Calculated properties

lanthanum copper scandium sulfide (La2CuScS5) (Cmc2_1) / r²SCAN / volume per atom: 21.2 Å3/atom
scandium aluminum indium nitride (Sc2AlInN4) (Pm) / PET-OMAD-S (machine-learned potential) / volume per atom: 13.4 Å3/atom